DFT results

Q: What does DFT (r2SCAN) give for N2NbSn2Ti3 [P3m1]?
A: The energy above hull is 76 meV/atom, the cohesive energy is 5.62 eV/atom, the states at Fermi level is 0.58 per eV per atom, the unenhanced Sommerfeld coefficient is 10.88 mJ/(mol K²), the density is 7.07 g/cm³ and the formation energy with spin-orbit coupling is -1.042 eV/atom.

Q: What does DFT (r2SCAN) give for ClF6Na3Sn2 [R-3c]?
A: The vibrational entropy (50 K) is 48 J/(mol K), the vibrational entropy (100 K) is 132 J/(mol K), the vibrational entropy (200 K) is 275 J/(mol K), the vibrational entropy (298 K) is 377 J/(mol K), the vibrational entropy (600 K) is 575 J/(mol K) and the vibrational entropy (1000 K) is 726 J/(mol K).

Task: estimate the DFT (r2SCAN) result for CuPtSc2 [P4/mmm].
Answer: energy above hull 18 meV/atom, cohesive energy 5.23 eV/atom, states at Fermi level 0.65 per eV per atom, unenhanced Sommerfeld coefficient 6.12 mJ/(mol K²), density 8.35 g/cm³ and formation energy with spin-orbit coupling -0.814 eV/atom

Q: What does DFT (r2SCAN) give for MoO12P2Zr2 [Pbcn]?
A: The vibrational entropy (50 K) is 29 J/(mol K), the vibrational entropy (100 K) is 90 J/(mol K), the vibrational entropy (200 K) is 216 J/(mol K), the vibrational entropy (298 K) is 320 J/(mol K), the vibrational entropy (600 K) is 552 J/(mol K) and the vibrational entropy (1000 K) is 751 J/(mol K).

Task: estimate the DFT (r2SCAN) result for Y5Ga3 [P63/mcm].
Answer: energy above hull 30 meV/atom, cohesive energy 4.22 eV/atom, states at Fermi level 0.89 per eV per atom, unenhanced Sommerfeld coefficient 16.88 mJ/(mol K²) and density 5.12 g/cm³

Task: estimate the DFT (r2SCAN) result for BiO12P4 [C2/c].
Answer: isochoric heat capacity (50 K) 48 J/(mol K), isochoric heat capacity (100 K) 112 J/(mol K), isochoric heat capacity (200 K) 207 J/(mol K), isochoric heat capacity (298 K) 269 J/(mol K), isochoric heat capacity (600 K) 362 J/(mol K) and isochoric heat capacity (1000 K) 398 J/(mol K)

Q: What does DFT (r2SCAN) give for NbMoNi14 [P4/mmm]?
A: The energy above hull is 43 meV/atom, the cohesive energy is 4.87 eV/atom, the states at Fermi level is 1.00 per eV per atom, the unenhanced Sommerfeld coefficient is 37.6 mJ/(mol K²) and the density is 9.40 g/cm³.

Q: What does PBEsol+DMFT give for BaPPd [P-6m2]?
A: The electronic heat capacity coefficient γ is 2.766 mJ/(mol K²).

Task: estimate the PET-MAD, harmonic, at constant volume, on a structure that the potential relaxed and DFT didn't result for SrNbVO6 [P21/c].
Answer: harmonic heat capacity at 298 K by a learned potential 171.0 J/(mol K)

Task: estimate the PBEsol+DMFT result for BiCo2MgO6 [R3] (P = 12 GPa).
Answer: electronic heat capacity coefficient γ 11.82 mJ/(mol K²)

Q: What does DFT (r2SCAN) give for BaZr(BO3)2 [R-3c]?
A: The vibrational entropy (50 K) is 19 J/(mol K), the vibrational entropy (100 K) is 58 J/(mol K), the vibrational entropy (200 K) is 131 J/(mol K), the vibrational entropy (298 K) is 190 J/(mol K), the vibrational entropy (600 K) is 322 J/(mol K) and the vibrational entropy (1000 K) is 437 J/(mol K).

Q: What does r2SCAN+rVV10 give for GeSeTe [Immm]?
A: The energy above hull is 65 meV/atom, the cohesive energy is 3.20 eV/atom, the states at Fermi level is 0.23 per eV per atom, the unenhanced Sommerfeld coefficient is 1.62 mJ/(mol K²), the density is 5.15 g/cm³ and the formation energy with spin-orbit coupling is -0.108 eV/atom.
Experiment gives GeSeTe (β) a density of 5.2 g/cm³ (phase obtained by shock compression).

Task: estimate the PBEsol+DMFT result for the (11-20) surface plane of CoCu2Ni [P3m1] (film thickness 3.7 Å).
Answer: electronic heat capacity coefficient γ 97.52 mJ/(mol K²)

Q: What does DFT (r2SCAN) give for Y3Cu4Si4 [Immm]?
A: The energy above hull is 13 meV/atom, the cohesive energy is 4.91 eV/atom, the states at Fermi level is 0.20 per eV per atom, the unenhanced Sommerfeld coefficient is 5.2 mJ/(mol K²) and the density is 5.71 g/cm³.

Q: What does r2SCAN, quasi-harmonic to first order, at constant pressure, with the electrons' part, if any give for B2C2Tm [P4/mbm]?
A: The heat capacity at constant pressure at 300 K by r2SCAN is 72.5 J/(mol K).

Task: estimate the PBEsol+DMFT result for As3Mg2Ni4P [Amm2].
Answer: electronic heat capacity coefficient γ 10.97 mJ/(mol K²)

Q: What does DFT (r2SCAN) give for La21Fe8Sn7C12 [Fm-3m]?
A: The energy above hull is 0.0 meV/atom, the cohesive energy is 5.38 eV/atom, the states at Fermi level is 0.36 per eV per atom, the unenhanced Sommerfeld coefficient is 40.8 mJ/(mol K²), the density is 6.35 g/cm³ and the formation energy with spin-orbit coupling is -0.504 eV/atom.

Q: What does DFT (r2SCAN) give for amorphous Mo21Ni56Si23 alloy (remark: a learned potential made the glass)?
A: The states at Fermi level is 0.68 per eV per atom and the bare Sommerfeld coefficient is 1.9 ×10⁻⁴ k_B/K per atom.

Task: estimate the DFT (r2SCAN) result for Ru2TaSn [I4/mmm].
Answer: energy above hull 0.0 meV/atom, cohesive energy 6.30 eV/atom, states at Fermi level 0.34 per eV per atom, unenhanced Sommerfeld coefficient 3.20 mJ/(mol K²), density 13.05 g/cm³ and formation energy with spin-orbit coupling -0.349 eV/atom

Q: What does DFT (r2SCAN) give for Ti2V4Al3N3 [C2/c]?
A: The cohesive energy is 5.47 eV/atom, the states at Fermi level is 0.42 per eV per atom, the unenhanced Sommerfeld coefficient is 11.9 mJ/(mol K²) and the density is 4.85 g/cm³.

Q: What does r2SCAN+rVV10 give for AgLa2Sb [P4/mmm]?
A: The energy above hull is 111 meV/atom, the cohesive energy is 4.39 eV/atom, the states at Fermi level is 0.68 per eV per atom, the unenhanced Sommerfeld coefficient is 6.36 mJ/(mol K²), the density is 7.31 g/cm³ and the formation energy with spin-orbit coupling is -0.787 eV/atom.

Task: estimate the PBEsol+DMFT result for Co3IrPt [R3m].
Answer: electronic heat capacity coefficient γ 63.60 mJ/(mol K²)

Q: What does DFT (r2SCAN) give for CaCoSi2 [Cmcm]?
A: The energy above hull is 28 meV/atom, the cohesive energy is 4.55 eV/atom, the states at Fermi level is 0.35 per eV per atom, the unenhanced Sommerfeld coefficient is 3.28 mJ/(mol K²) and the density is 3.93 g/cm³.

Task: estimate the r2SCAN+rVV10 result for BrCsI2 [Pnma].
Answer: vibrational entropy (50 K) 61.2 J/(mol K), vibrational entropy (100 K) 118.0 J/(mol K), vibrational entropy (200 K) 183.2 J/(mol K), vibrational entropy (298 K) 222.4 J/(mol K), vibrational entropy (600 K) 291.6 J/(mol K) and vibrational entropy (1000 K) 342.4 J/(mol K)

Task: estimate the PET-OMAD-S (machine-learned potential) result for cubic SiSr2.
Answer: lowest optical phonon at the zone centre (negative if imaginary) 122.3 cm⁻¹, mean linear thermal expansion coefficient at 300 K 18.43 10⁻⁶/K, mean Grüneisen parameter at 300 K 1.365, heat capacity at constant pressure at 300 K 74.04 J/(mol K) and entropy at 298.15 K 125.40 J/(mol K)

Task: estimate the PBEsol+DMFT result for TaNiTe5 [Cmcm].
Answer: electronic heat capacity coefficient γ 4.333 mJ/(mol K²)

Q: What does DFT (r2SCAN) give for InO4P [Pnma]?
A: The isochoric heat capacity (50 K) is 16.2 J/(mol K), the isochoric heat capacity (100 K) is 42.0 J/(mol K), the isochoric heat capacity (200 K) is 77.4 J/(mol K), the isochoric heat capacity (298 K) is 99.0 J/(mol K), the isochoric heat capacity (600 K) is 129.6 J/(mol K) and the isochoric heat capacity (1000 K) is 141.6 J/(mol K).

Q: What does r2SCAN+rVV10 give for BaCaLa2Te4 [P2/m]?
A: The energy above hull is 60 meV/atom, the cohesive energy is 4.74 eV/atom, the states at Fermi level is 0.51 per eV per atom, the unenhanced Sommerfeld coefficient is 9.52 mJ/(mol K²), the density is 5.67 g/cm³ and the formation energy with spin-orbit coupling is -1.864 eV/atom.

Task: estimate the PBEsol+DMFT result for NiPtAuZn [P4/mmm] (1 + 1 superlattice).
Answer: electronic heat capacity coefficient γ 19.608 mJ/(mol K²)

Task: estimate the DFT (r2SCAN) result for CuLa2P4Pt3 [P-4m2].
Answer: energy above hull 82 meV/atom, cohesive energy 5.32 eV/atom, states at Fermi level 0.24 per eV per atom, unenhanced Sommerfeld coefficient 5.6 mJ/(mol K²), density 9.80 g/cm³ and formation energy with spin-orbit coupling -1.077 eV/atom

Task: estimate the DFT (r2SCAN) result for FeLi3N3Sr [R-3].
Answer: energy above hull 4 meV/atom, cohesive energy 3.80 eV/atom, states at Fermi level 0.21 per eV per atom, unenhanced Sommerfeld coefficient 3.84 mJ/(mol K²) and density 3.68 g/cm³

Task: estimate the PBEsol+DMFT result for GaNiW [P-62m].
Answer: electronic heat capacity coefficient γ 8.319 mJ/(mol K²)